Computed values

ScLiBr4 (space group P2/c)
functional: r2SCAN+rVV10
E_exfol: 11.8 meV Å⁻²